Simulation summary

r2SCAN meta-GGA gives Co2Ni3Pt3 in No. 71 a log moment slope with log volume of 0.53 and a hydrostatic bulk modulus of 231 GPa.

r2SCAN+rVV10 gives Zr2Br3Cl in No. 31 an energy above hull of 23 meV/atom, a cohesive energy of 4.58 eV/atom and a density of 5.04 g/cm³.

rVV10 predicts that Ga3TeSe2 in Cm (-0.5% biaxial strain in the (001) plane) (remark: without LO-TO splitting) has a highest zone-center phonon frequency of 279 cm-1.

r2SCAN meta-GGA gives Ni68Y17Ta8La7 amorphous alloy (remark: a learned potential made the glass) a density of 8.362 g/cm³ and a formation energy of -0.205 eV/atom.

r2SCAN meta-GGA gives La3ONS2 in No. 12 a vibrational free energy (50 K) of 40 meV/atom, a vibrational free energy (100 K) of 37 meV/atom, a vibrational free energy (200 K) of 21 meV/atom, a vibrational free energy (298 K) of -4 meV/atom, a vibrational free energy (600 K) of -124 meV/atom and a vibrational free energy (1000 K) of -342 meV/atom.

r2SCAN+rVV10 with HSE06 band edges gives a vacancy on the selenium sublattice in antifluorite sodium selenide (remark: further charges may be stable) a transition level above valence band (+2/+1) of 1.25 eV, a transition level below conduction band (+2/+1) of 1.79 eV, a transition level above valence band (+1/0) of 2.32 eV and a transition level below conduction band (+1/0) of 0.73 eV.

BEEF-vdW, on RPBE's structures predicts that the Ti9C4O2(10-14) surface in No. 165 has an adsorption energy of H by BEEF-vdW of -1.05 eV.

HSE06 hybrid DFT gives a complex of an interstitial hydrogen atom and an interstitial hydrogen atom in ZB indium phosphide a binding energy (positive if they attract) (H_i(+1) + H_i(+1) → H_i–H_i(+2)) of -0.29 eV and a binding energy (positive if they attract) (H_i(-1) + H_i(+1) → H_i–H_i(0)) of 1.97 eV.

r2SCAN+U predicts that MgMn2Sb4O12 in No. 1 has a shear modulus of 34.8 GPa, a Young's modulus of 93.6 GPa, a Poisson ratio of 0.34, a density of 5.41 g/cm³, a hydrostatic bulk modulus of 89.8 GPa and a universal anisotropy index of 4.3.

r2SCAN+rVV10 gives telluronevskite (Bi3TeSe2) in No. 164 an elongation of the equilibrium shape of 1, a flatness of the equilibrium shape of 2.98, a share of the equilibrium shape on its main form of face of 60 %, a mean surface energy of the equilibrium shape of 0.29 J/m², a formation energy of a 5 nm particle of -0.229 eV per atom and a sphericity of the equilibrium shape of 0.73.

r2SCANh predicts that silver tetrachloroaurate in No. 12 (+4.5% uniaxial strain along [001]) has a calculated band gap of 1.49 eV.

r2SCAN meta-GGA gives Ti2MnIr in No. 225 (remark: metallic, and in good metals electrons carry most of the heat) a bulk over shear modulus of 1.99, a longitudinal sound speed of 6.09 km/s, a transverse sound speed of 3.34 km/s, a mean sound speed of 3.72 km/s, a Debye temperature of 461 K and a minimum lattice thermal conductivity of 1.2 W/(m K).

r2SCAN meta-GGA predicts that NiZn8Ga2 in No. 12 has an interband ε2 (3 eV) of 16 and an interband ε2 (5 eV) of 3.3.

r2SCAN meta-GGA gives Sc3IrO in No. 221 a calculated band gap with spin-orbit coupling of 0.00 eV.

r2SCAN with HSE06 band edges gives S vacancy in Cu3PSe3S in Cm (in the growth that favours it most) (remark: further charges may be stable) a formation energy with Fermi level at valence band top (charge 0) of 1.22 eV.

r2SCAN meta-GGA gives BaRhSn2Ge in I4mm a volume of 24.8 Å³/atom.

SevenNet-0 (machine-learned potential) predicts that BaAg2SnTe4 in No. 23 has a volume of 34.5 Å³/atom.

MGGAC predicts that Cd3Zn3SeTe5 in No. 156 has a hole mass (harmonic mean over directions) of 0.418 m_e.

r2SCAN meta-GGA predicts that BaNbTeO6 in P-31c has a plasma frequency of 1.86 eV, a rms Fermi velocity of 3.02 ×10⁵ m/s, a resistivity times mean free path of 43.7 ×10⁻¹⁶ Ω m², a lowest plasma frequency of 0.24 eV, a highest plasma frequency of 2.27 eV and a resistivity times mean free path along best axis of 29.3 ×10⁻¹⁶ Ω m².

r2SCAN meta-GGA predicts that amorphous Co77B12P11 (remark: a learned potential made the glass) has a harmonic heat capacity (100 K) of 0.229 J/(g K), a harmonic heat capacity (150 K) of 0.323 J/(g K), a harmonic heat capacity (200 K) of 0.378 J/(g K), a harmonic heat capacity (250 K) of 0.412 J/(g K), a harmonic heat capacity (300 K) of 0.434 J/(g K) and a harmonic heat capacity (400 K) of 0.459 J/(g K).

HSEsol predicts that CsAg5Te3 in P42/mnm has a calculated least direct gap of 0.53 eV.

r2SCAN meta-GGA gives Sr2MgNi3Ge4 in P-4m2 an elastic constant (C11) of 147 GPa, an elastic constant (C12) of 40.3 GPa, an elastic constant (C13) of 61.7 GPa, an elastic constant (C33) of 131 GPa, an elastic constant (C44) of 54.5 GPa and an elastic constant (C66) of 34.8 GPa.

r2SCAN+rVV10 shifted to the HSE06 gap gives TlBr4 in C2/m a refractive index at 589 nm (along b) of 2.12, a refractive index at 589 nm (at 49° from c) of 2.15 and a refractive index at 589 nm (at 38° from a) of 2.38.

r2SCAN+D3(BJ)+SOC predicts that Y3Cd2Ag in No. 123 has a density of states within about 0.2 eV of the Fermi level of 0.733 states/eV per atom.

r2SCAN+rVV10 predicts that Ca2CdAsP in No. 36 has a mean electron effective mass of 0.37 m_e.

r2SCAN+rVV10 with HSE06 band edges predicts that a cubic rubidium chloride (110)/tetragonal Ba2OTe(001) junction, coincidence cell 2 has a valence offset (film less substrate) of -2.92 eV and a conduction offset (film less substrate) of 0.959 eV.

r2SCAN meta-GGA gives BaMg2Si2O7 in C2/c a field gradient Vzz (Ba) of -10.0 ×10²¹ V/m², a field gradient's asymmetry (Ba) of 0.83, a quadrupole coupling size (Ba) of 57.3 MHz and a highest NQR line (Ba) of 31.8 MHz.

r2SCAN+rVV10 with HSE06 band edges gives Br on Se's site in α-SnSe in Pnma (in the growth that favours it most) (remark: further charges may be stable) a formation energy with Fermi level in mid gap of 0.24 eV.

r2SCAN meta-GGA predicts that La2RuAgZn in No. 11 has an elastic constant (C11) of 53.3 GPa, an elastic constant (C12) of 49.8 GPa, an elastic constant (C13) of 47.7 GPa, an elastic constant (C22) of 82.7 GPa, an elastic constant (C23) of 40.2 GPa and an elastic constant (C33) of 65.4 GPa.

DFT-LDA gives Mg2Zn2S3Te in No. 156 (at 6 GPa) a volume of 20.6 Å³/atom.

r2SCAN meta-GGA gives YWN3 in C2/c (at 300 K) a cubic forces at classical thermal displacements percent of harmonic of 13, a four phonon percent of heat carrying phonons scattering of 4 and a tunnelling percent of conductivity of 5.

r2SCAN meta-GGA predicts that Sc4FeIr3 in No. 139 has an elastic constant (C11) of 251 GPa, an elastic constant (C12) of 102 GPa, an elastic constant (C13) of 111 GPa, an elastic constant (C33) of 238 GPa, an elastic constant (C44) of 72.5 GPa and an elastic constant (C66) of 83.5 GPa.